DFT results

TiMnZnS$_4$ (space group #74) | r²SCAN | energy above hull (E$_{hull}$): 54 meV per atom | atomization energy per atom: 4.22 eV atom⁻¹ | density of states at the Fermi energy: 0.28 per eV per atom | Sommerfeld parameter γ from the bare DOS at E$_F$: 4.69 mJ/(mol K²) | volumetric mass density: 3.72 g/cm³
PdIr$_2$Zr$_3$ (space group #65) | r²SCAN | energy above hull (E$_{hull}$): 94 meV per atom | atomization energy per atom: 6.71 eV atom⁻¹ | density of states at the Fermi energy: 0.74 per eV per atom | Sommerfeld parameter γ from the bare DOS at E$_F$: 10.56 mJ/(mol K²) | volumetric mass density: 11.75 g/cm³ | E$_{form}$ (SOC): -0.799 eV atom⁻¹
Zn$_3$NiLa$_2$ (space group #25) | r²SCAN | energy above hull (E$_{hull}$): 34 meV per atom | atomization energy per atom: 3.17 eV atom⁻¹ | density of states at the Fermi energy: 0.76 per eV per atom | Sommerfeld parameter γ from the bare DOS at E$_F$: 10.68 mJ/(mol K²) | volumetric mass density: 6.73 g/cm³
Rh$_2$YLa$_2$ (space group #127) | r²SCAN | energy above hull (E$_{hull}$): 77 meV per atom | atomization energy per atom: 5.22 eV atom⁻¹ | density of states at the Fermi energy: 0.88 per eV per atom | Sommerfeld parameter γ from the bare DOS at E$_F$: 10.35 mJ/(mol K²) | volumetric mass density: 7.56 g/cm³